Calculated properties

HSE06 gives orthorhombic BiCrO3 a total spin moment of 0.00 μB/formula unit.
r²SCAN+U predicts that Tm3Ni2TaO9 (P2_1/c) (remark: 4f moments left out) has a total spin moment of 0.00 μB/formula unit.